{"formula": "HfRh4In3", "sg": "I4/mmm, no. 139", "xc": "r²SCAN", "states at Fermi level with spin-orbit coupling [per eV per atom]": 0.38}
{"formula": "Hf2CuAl3", "sg": "P63/mmc, no. 194", "xc": "r²SCAN", "states at Fermi level with spin-orbit coupling [per eV per atom]": 0.52, "cohesive energy with spin-orbit coupling [eV/atom]": 4.95}
{"formula": "Sr4CaTa3O12", "sg": "Im-3m, no. 229", "xc": "r²SCAN", "states at Fermi level with spin-orbit coupling [per eV per atom]": 0.22}
{"formula": "Sc2Ir2Zn", "sg": "Immm, no. 71", "xc": "r²SCAN", "states at Fermi level with spin-orbit coupling [per eV per atom]": 0.54, "cohesive energy with spin-orbit coupling [eV/atom]": 5.30}
{"formula": "Ta3Nb4Mo", "sg": "P4/mmm, no. 123", "xc": "r²SCAN", "states at Fermi level with spin-orbit coupling [per eV per atom]": 1.21}
{"formula": "SrRhPtAl5", "sg": "Imm2, no. 44", "xc": "r²SCAN", "states at Fermi level with spin-orbit coupling [per eV per atom]": 0.40}
{"formula": "Mn4Pd7Pt", "sg": "P-1, no. 2", "xc": "r²SCAN", "states at Fermi level with spin-orbit coupling [per eV per atom]": 0.42}
{"formula": "NdNi2Sn2", "sg": "I4/mmm, no. 139", "xc": "r²SCAN", "states at Fermi level with spin-orbit coupling [per eV per atom]": 0.67}
{"formula": "SrPt2In2", "sg": "C2/m, no. 12", "xc": "r²SCAN", "states at Fermi level with spin-orbit coupling [per eV per atom]": 0.39}
{"formula": "Nb2Ni9Au", "sg": "P4/mmm", "xc": "r²SCAN", "states at Fermi level with spin-orbit coupling [per eV per atom]": 0.27}
{"formula": "Na3CrPu3S8", "sg": "R-3m", "xc": "r²SCAN", "states at Fermi level with spin-orbit coupling [per eV per atom]": 0.62}
{"formula": "Mo2Co3Ir3", "sg": "Pm, no. 6", "xc": "r²SCAN", "states at Fermi level with spin-orbit coupling [per eV per atom]": 0.55}
{"formula": "KTl2TcBr8", "sg": "P2/m, no. 10", "xc": "r2SCAN+rVV10", "states at Fermi level with spin-orbit coupling [per eV per atom]": 0.30}
{"formula": "Mn3Te8", "sg": "R-3, no. 148", "xc": "r2SCAN+rVV10", "states at Fermi level with spin-orbit coupling [per eV per atom]": 0.39}
{"formula": "Na6TlBr8", "sg": "Fm-3m, no. 225", "xc": "r2SCAN+rVV10", "states at Fermi level with spin-orbit coupling [per eV per atom]": 0.11}
{"formula": "ZnAu2SiTe4", "sg": "I-42m, no. 121", "xc": "r2SCAN+rVV10", "states at Fermi level with spin-orbit coupling [per eV per atom]": 0.002}